GaC2H6TeI (P1), Zn on Ga's site
functional: the study of a defect (r2SCAN+rVV10, along one configuration coordinate)
width of the acceptor-related luminescence band at room temperature: 0.22 eV